Calculated properties

With r²SCAN+rVV10, we obtain for triclinic Cl6K3Si in P-1, no. 2 a cell volume V (20 atoms) of 627.8 Å³.